{"formula": "orthorhombic intermetallic TaNbPt₃", "sg": "Cmcm", "xc": "r2SCAN-L", "unit cell volume (Z = 4) [Å³]": 326.3}
{"formula": "bcc yttrium", "xc": "r2SCAN+rVV10", "cell volume [Å³]": 66.64, "number of atoms in the cell": 2, "volume per atom [Å³]": 33.32}
{"formula": "tetragonal MgAg₂SiTe₄", "sg": "I4̄", "xc": "r2SCAN+rVV10", "volume of the conventional unit cell (Z = 2) [Å³]": 491.9}
{"formula": "cubic CsSnCl3", "sg": "Pm-3m", "xc": "DFT (r2SCAN)", "cell volume (5 atoms) [Å³]": 172.2}
{"formula": "tetragonal CaMgAgAlS₄", "sg": "I4̄", "xc": "DFT (r2SCAN)", "unit cell volume [Å³]": 380.7, "number of atoms in the cell": 16}
{"formula": "NaH", "sg": "Fm-3m", "xc": "DFT-PBEsol", "cell volume (8 atoms) [Å³]": 110.0}
{"formula": "tetragonal barium aluminum tin oxide (BaAl₂SnO₆)", "sg": "P4/mmm", "xc": "MS-PBEl", "cell volume V (Z = 1) [Å³]": 108.7}
{"formula": "triclinic intermetallic AgAl₇", "sg": "P1̄", "xc": "DFT-PBEsol", "unit cell volume [Å³]": 130.3, "number of atoms in the cell": 8}
{"formula": "trigonal GaAlGeSiAs₂", "sg": "P3m1", "xc": "DFT (r2SCAN)", "unit cell volume [Å³]": 133.9, "number of formula units Z": 1}
{"formula": "hexagonal molybdenum phosphide", "sg": "P6₃/mmc", "xc": "DFT-PBE", "conventional cell volume [Å³]": 58.19, "number of formula units Z": 2}
{"formula": "trigonal zinc titanium nitride", "sg": "P3m1", "xc": "DFT (r2SCAN)", "unit cell volume (4 atoms) [Å³]": 42.32, "volume per atom [Å³]": 10.58}
{"formula": "tetragonal intermetallic ZrVSn", "sg": "I4/mmm", "xc": "HSEsol+SOC", "unit-cell volume (12 atoms) [Å³]": 226.1, "volume per atom [Å³]": 18.84}
{"formula": "W18O49", "sg": "P2/m", "xc": "vdW-DF-cx", "unit cell volume [Å³]": 887.1, "number of atoms in the cell": 67}
{"formula": "Pb3Nb2O8", "sg": "C2", "xc": "PBE+U", "unit-cell volume [Å³]": 440.9, "number of atoms in the cell": 26}
{"formula": "rhombohedral indium gallium antimonide (In₃Ga₂Sb₅)", "sg": "R3m", "xc": "DFT-PBEsol", "cell volume V (hexagonal axes) [Å³]": 966.6, "number of formula units Z": 3}
{"formula": "Pt2Si", "sg": "Immm", "xc": "PET-OMat-S (machine-learned potential)", "unit cell volume (Z = 2) [Å³]": 88.40}
{"formula": "MoCoSi", "sg": "F-43m", "xc": "DFT (r2SCAN)", "unit cell volume (Z = 4) [Å³]": 167.9}
{"formula": "VZrC2", "sg": "R-3m", "xc": "SevenNet-0 (machine-learned potential)", "unit cell volume (hexagonal axes, 12 atoms) [Å³]": 132.0}
{"formula": "cubic Cs₂SiH₆", "sg": "Fm3̄m", "xc": "DFT (r2SCAN)", "volume of the unit cell [Å³]": 619.1, "number of formula units Z": 4, "volume per atom [Å³]": 17.20}
{"formula": "monoclinic intermetallic MnOsIr₃", "sg": "Cm", "xc": "DFT (r2SCAN)", "unit cell volume (Z = 2) [Å³]": 139.6}
{"formula": "YZn2", "sg": "P6/mmm", "xc": "DFT (r2SCAN)", "volume of the unit cell (Z = 1) [Å³]": 59.91}
{"formula": "LiZnN", "sg": "P-43m", "xc": "PET-MAD-S 1.6 (machine-learned potential)", "volume of the conventional unit cell (12 atoms) [Å³]": 120.2}
{"formula": "tetragonal magnesium zinc oxide (MgZn₅O₆)", "sg": "P4̄m2", "xc": "DFT-PBE", "unit cell volume [Å³]": 148.3, "number of atoms in the cell": 12}
{"formula": "hexagonal intermetallic Ca₂RuSn₃", "sg": "P6₃/mmc", "xc": "DFT (r2SCAN)", "unit cell volume (12 atoms) [Å³]": 279.8}
{"formula": "trigonal HfSSe", "sg": "P3m1", "xc": "PBE+D3(BJ)", "volume of the conventional unit cell [Å³]": 68.89, "number of formula units Z": 1, "volume per atom [Å³]": 22.96}
{"formula": "monoclinic barium silver hafnium oxide (BaAg₂HfO₄)", "sg": "C2/m", "xc": "DFT-PBE", "cell volume [Å³]": 296.2, "number of formula units Z": 2, "volume per atom [Å³]": 18.51}
{"formula": "rhombohedral Ba₂CaB₆O₁₂", "sg": "R3̄", "xc": "DFT (r2SCAN)", "volume of the conventional unit cell (hexagonal axes, Z = 3) [Å³]": 785.0}
{"formula": "tetragonal intermetallic PtCo₃Al₄", "sg": "P4/mmm", "xc": "DFT (LDA)", "cell volume V (Z = 1) [Å³]": 93.99}
{"formula": "orthorhombic C₄H₆S₂", "sg": "Fdd2", "xc": "r2SCAN+D3(BJ)", "unit cell volume [Å³]": 1194, "number of atoms in the cell": 96, "volume per atom [Å³]": 12.44}
{"formula": "tetragonal intermetallic CoPd₃Ni₄", "sg": "I4/mmm", "xc": "rVV10", "unit cell volume [Å³]": 207.3, "number of atoms in the cell": 16, "volume per atom [Å³]": 12.96}
{"formula": "monoclinic CH₂Cl₂·H₂O", "sg": "P2₁", "xc": "r2SCAN+D4", "cell volume (16 atoms) [Å³]": 225.4, "volume per atom [Å³]": 14.09}
{"formula": "monoclinic barium silver tantalum oxide (Ba₃AgTa₂O₉)", "sg": "C2/m", "xc": "DFT (r2SCAN)", "volume of the conventional unit cell [Å³]": 434.1, "number of atoms in the cell": 30}